Calculated properties

CoFe [C2/m] / DFT (PBEsol) / total magnetic moment: 0.56 μB/formula unit
EuGe₂ [No. 191] / DFT (PBE) (remark: another spin order may be lower) / total magnetic moment: 7.04 μB/formula unit
YMn₂Ga₂C [No. 123] / vdW-DF-cx (remark: other calculations of this phase find no net moment) / total magnetic moment: 1.62 μB/formula unit
Hf₅ZrFe₄ [No. 123] / DFT (r2SCAN) / total magnetic moment: 0.00 μB/formula unit
NaMo3Se3 [P63/m] / DFT (r2SCAN) / total magnetic moment: 0.00 μB/formula unit
SrBi₄Ta₂O₁₁Te [No. 26] / r²SCANh / total magnetic moment: 0.00 μB/formula unit
LaSiAs₂P [No. 4] / r²SCAN0 / total magnetic moment: 0.00 μB/formula unit
Fe₃ZnC [No. 221] / DFT (r2SCAN) / total magnetic moment: 6.81 μB/formula unit
FePtZnCu [I-4m2] / vdW-DF2 (remark: another spin order may be lower) / total magnetic moment: 2.90 μB/formula unit
Sb₂SiSe₄ [No. 166] / rev-vdW-DF2 / total magnetic moment: 0.00 μB/formula unit
Ba₂PdO₂Cl₂ [No. 139] / r²SCAN+rVV10 / total magnetic moment: 0.00 μB/formula unit
Cr₂OTeBr₂ [No. 25] / rev-vdW-DF2 (remark: another spin order may be lower) / total magnetic moment: 6.48 μB/formula unit
Pb₂SbVO₆ [No. 38] / DFT (PBEsol) (remark: another spin order may be lower) / total magnetic moment: 1.44 μB/formula unit
HgBO₂ [No. 5] / r²SCAN+rVV10 / total magnetic moment: 0.00 μB/formula unit
MnRu₅Al₄ [No. 123] / DFT (LDA) (remark: other calculations of this phase find no net moment) / total magnetic moment: 2.20 μB/formula unit
Mo₂Rh₃Ni [No. 187] / DFT (r2SCAN) (remark: another spin order may be lower) / total magnetic moment: 1.00 μB/formula unit